monoclinic Ti₃MgLa₂Sr₂O₁₂ (P2₁/c, #14) by r²SCAN → effective mass of electrons 0.75 m_e
monoclinic C₆H₉N₃S₂ (P2₁, #4), -1.2% isotropic strain within the (001) plane by rVV10 → effective mass of electrons 1.96 m_e